PET-OMAD-S+D3(BJ) (machine-learned potential) gives AlInPSb (space group Pm, #6) a volume of the conventional unit cell of 208.9 Å³ and a number of formula units Z of 2.
SevenNet-0 (machine-learned potential) predicts that D03 Fe3Si has a unit-cell volume of 176.1 Å³, a number of atoms in the cell of 16 and a volume per atom of 11.00 Å³.
PET-OMat-S (machine-learned potential) gives AgCuPd2La2Ca2 (space group Cm, #8) a volume of the conventional unit cell of 410.4 Å³ and a number of atoms in the cell of 16.
rigid-ion Morse (force field) gives MgO (space group Pm-3n, #223) a unit cell volume (12 atoms) of 180.1 Å³.
MACE-MPA-0 (machine-learned potential) predicts that Bi2EuO4Br (space group P4/mmm, #123) has a unit cell volume of 147.4 Å³, a number of formula units Z of 1 and a volume per atom of 18.42 Å³.
EAM (force field) gives Cu4Pt2Co (space group P1, #1) a volume of the conventional unit cell (Z = 1) of 83.76 Å³.
vdW-DF3-opt2 predicts that Si3TeS2 (space group P3m1, #156) has a cell volume V (Z = 1) of 122.0 Å³ and a volume per atom of 20.34 Å³.
PET-OMat-S (machine-learned potential) gives V2ZrN3 (space group P4/nmm, #129) a volume of the unit cell of 121.9 Å³ and a number of formula units Z of 2.